Computed values

According to r2SCAN+rVV10 with independent particles and HSE06's gap, niobium oxide dichloride (NbOCl2) in C2, monoclinic (gap: HSE06, wavelength: 468, thickness: 500) has an optical absorption coefficient α at 468 nm of 0.47 per μm, a theoretical maximum solar cell efficiency for a film 500 nm thick of 13.3 % and an electronic contribution to the relative permittivity at the independent-particle level of 5.17.